AlB2-type zirconium diboride, sodium-on-zirconium substitution (Na(Zr)), 25% Na-doped by LDA (VWN) => D(E) averaged from about 0.4 eV below to about 0.4 eV above E_F 0.247 states/eV per atom